{"formula": "Ag2HgSeCl2", "sg": "Cmc21", "xc": "r²SCAN+rVV10", "hole mass (along b) [m_e]": 1.3, "hole mass (along c) [m_e]": 4.7, "hole mass (along a) [m_e]": 11}
{"formula": "CaYAgTe2Se", "sg": "Cmcm", "xc": "r²SCAN+rVV10", "hole mass (along c) [m_e]": 0.41, "hole mass (along b) [m_e]": 0.70, "hole mass (along a) [m_e]": 0.80}
{"formula": "RbKSbF5", "sg": "Cmcm", "xc": "r²SCAN+rVV10", "hole mass (along c) [m_e]": 6.3, "hole mass (along b) [m_e]": 15, "hole mass (along a) [m_e]": 19}
{"formula": "TlErF4", "sg": "Cmcm", "xc": "r2SCAN", "hole mass (along a) [m_e]": 3.8, "hole mass (along c) [m_e]": 6.0, "hole mass (along b) [m_e]": 14}